Computed values

InSnMoO6 (P42nm, No. 102) by DFT-HSE06 -> max. abs. magnetic moment per Mo atom (within atomic spheres) 0.53 Bohr magnetons